Simulation summary

Q: What does r2SCAN+rVV10 give for vuorelainenite (MnV₂O₄)?
A: The K0 is 181 GPa.

Q: What does r²SCAN give for cubic TmNi₄Au (F4̄3m, No. 216)?
A: The K0 is 168 GPa.

Task: estimate the r²SCAN result for Cr2FeC (Pnma).
Answer: K0 152 GPa

Task: estimate the r2SCAN+rVV10 result for monoclinic AgTaMoS₄ (P2/m, No. 10).
Answer: K0 67 GPa